Computed values

1. Au1 Sr1 Tb1 Te3 [Cmcm]: r2SCAN+rVV10 cell volume (Z = 4) 723.4 Å³
2. Po1 Y1 [Fm-3m]: r2SCAN-L volume of the unit cell 253.9 Å³, number of formula units Z 4, volume per atom 31.74 Å³
3. As1 Pr1 Pt1 [P63/mmc]: r2SCAN+rVV10 unit-cell volume (12 atoms) 261.0 Å³, volume per atom 21.75 Å³
4. Al1 Pt5 [P-62m]: r2SCAN-L unit-cell volume (Z = 1) 92.28 Å³
5. Na1 O5 P1 Zr1 [C2/c]: MACE-MPA-0 (machine-learned potential) conventional cell volume (32 atoms) 428.3 Å³
6. Al1 Nd1 Ni4 [Cmmm]: r2SCAN meta-GGA unit cell volume (Z = 2) 171.6 Å³, volume per atom 14.30 Å³
7. GeSeS [Pmm2]: r2SCAN+rVV10 cell volume 72.87 Å³, number of formula units Z 1
8. Cs1 H2 Rb1 [P4/mmm]: vdW-DF-C09 cell volume 96.61 Å³, number of formula units Z 1, volume per atom 24.15 Å³
9. lautite (CuAsS): PET-OMAD-S (machine-learned potential) volume of the conventional unit cell 226.9 Å³, number of atoms in the cell 12
10. Pb3SnTe4 [Cmmm]: DFT (PBE) conventional cell volume 557.1 Å³, number of formula units Z 2
11. Au5Ag [Cmmm]: DFT (PBEsol) unit cell volume (12 atoms) 203.2 Å³, volume per atom 16.93 Å³
12. Zr3AgZn2 [P4/mmm]: r2SCAN meta-GGA (remark: doubtful: it relaxed to a cell whose proportions differ from the given one's by over 8%) unit-cell volume 113.5 Å³, number of formula units Z 1
13. Be1 Hg3 S4 [P-43m]: r2SCAN meta-GGA unit cell volume (Z = 1) 180.0 Å³
14. La1 N1 Pt1 [P42/mmc]: r2SCAN meta-GGA volume of the unit cell (Z = 2) 110.4 Å³, volume per atom 18.40 Å³
15. Ca2 Ni1 Ru1 Si2 [P-4m2]: r2SCAN meta-GGA volume of the unit cell 113.8 Å³, number of atoms in the cell 6
16. Ag1 Hg1 O1 [P4/mmm]: DFT (PBEsol) cell volume (Z = 1) 50.43 Å³